DFT results

| Formula | Space group | Method | Result |
|---|---|---|---|
| Ba1 Cu1 Ir1 O5 | P-1, #2 | DFT (r2SCAN) | volume of the unit cell 209.1 Å³; number of formula units Z 2; volume per atom 13.07 Å³ |
| Al1 B1 P2 | Pmn21, #31 | PET-OMat-S (machine-learned potential) | volume of the unit cell (8 atoms) 127.2 Å³ |
| Sr2CeO4 | Pbam | DFT (r2SCAN) | volume of the unit cell (14 atoms) 228.8 Å³ |
| Ag2 In1 | P63/mmc, #194 | DFT (PBE) | volume of the unit cell (Z = 2) 118.6 Å³ |
| face-centered cubic Ti | - | SevenNet-l3i5 (machine-learned potential) | volume of the unit cell 69.32 Å³; number of atoms in the cell 4 |
| BeAu2GeSe4 | Ama2 | MACE-MPA-0 (machine-learned potential) | volume of the unit cell (32 atoms) 768.6 Å³ |
| Sc4Se3Te3 | Cm | DFT-LDA | volume of the unit cell 458.7 Å³; number of formula units Z 2 |
| Mg3 S2 Te2 Zn1 | Pmm2, #25 | PET-MAD-S 1.6 (machine-learned potential) | volume of the unit cell 213.5 Å³; number of atoms in the cell 8; volume per atom 26.69 Å³ |
| Mg7In5 | C2/m | DFT (r2SCAN) | volume of the unit cell (24 atoms) 553.9 Å³ |
| Ag1 Br1 Pb1 S1 | P4/nmm, #129 | rVV10 | volume of the unit cell 278.7 Å³; number of atoms in the cell 8; volume per atom 34.84 Å³ |
| Cu1 In1 Se2 | P3m1, #156 | vdW-DF-cx | volume of the unit cell (Z = 1) 100.7 Å³ |
| CsLiNb2O6 | R3m | MACE-MPA-0 (machine-learned potential) | volume of the unit cell (hexagonal axes) 433.1 Å³; number of formula units Z 3; volume per atom 14.44 Å³ |
| C10H10Fe2O6Se2Sn | P-1 | r2SCAN+rVV10 | volume of the unit cell 805.4 Å³; number of atoms in the cell 62 |
| Hf1 S8 Zr3 | Pm, #6 | PET-MAD-S 1.6+D3(BJ) (machine-learned potential) | volume of the unit cell 274.3 Å³; number of formula units Z 1; volume per atom 22.86 Å³ |
| Cu1 Li1 O6 Ru2 | R32, #155 | DFT (PBE) | volume of the unit cell (hexagonal axes, Z = 3) 305.0 Å³ |
| Cs1 Sb1 Se4 | P-1, #2 | r2SCAN+rVV10 | volume of the unit cell 402.0 Å³; number of atoms in the cell 12 |
| La4ZnCd2HgSi4 | C2 | DFT (PBEsol) | volume of the unit cell 566.1 Å³; number of atoms in the cell 24 |
| Ta3Mo5 | Fmmm | hybrid DFT (HSE06) | volume of the unit cell 519.2 Å³; number of formula units Z 4 |
| Be2SeTe | I-42d | PET-MAD-S 1.6 (machine-learned potential) | volume of the unit cell 316.3 Å³; number of formula units Z 4; volume per atom 19.77 Å³ |
| Co3 Ge1 Ru1 Si3 | R3, #146 | MACE-MPA-0 (machine-learned potential) | volume of the unit cell (hexagonal axes, 24 atoms) 283.0 Å³ |
| PtTeICl | P21/m | rev-vdW-DF2 | volume of the unit cell (8 atoms) 205.6 Å³ |
| AgNi3AuSn | R3m | PET-OMat-S (machine-learned potential) | volume of the unit cell (hexagonal axes, 18 atoms) 275.7 Å³ |
| Cd5MgS4Te2 | P3m1 | MS0 | volume of the unit cell 335.6 Å³; number of formula units Z 1; volume per atom 27.96 Å³ |
| Hf1 Ir2 Y1 | P4/mmm, #123 | SOGGA | volume of the unit cell 72.16 Å³; number of formula units Z 1; volume per atom 18.04 Å³ |
| Be2AlPN4 | I-4 | DFT (r2SCAN) | volume of the unit cell (16 atoms) 134.6 Å³; volume per atom 8.410 Å³ |
| Cs1 N1 O2 | P3121, #152 | TPSS | volume of the unit cell (12 atoms) 263.0 Å³; volume per atom 21.91 Å³ |
| NdSeS | Immm | r2SCAN+rVV10 | volume of the unit cell 312.4 Å³; number of atoms in the cell 12; volume per atom 26.03 Å³ |
| C17H13NO3 | P-1 | r2SCAN+rVV10 | volume of the unit cell 632.4 Å³; number of formula units Z 2 |
| W2Mo2S3Se5 | P3m1 | PBE+D3(BJ) | volume of the unit cell 225.3 Å³; number of formula units Z 1; volume per atom 18.78 Å³ |
| LiNbS3 | R-3 | MACE-MPA-0 (machine-learned potential) | volume of the unit cell (hexagonal axes, 30 atoms) 599.5 Å³; volume per atom 19.98 Å³ |
| Be2 Cd1 Mg1 S4 | P3m1, #156 | DFT (PBEsol) | volume of the unit cell 149.0 Å³; number of atoms in the cell 8 |
| Pt2NiAl3 | P-4m2 | DFT (r2SCAN) | volume of the unit cell (6 atoms) 98.68 Å³ |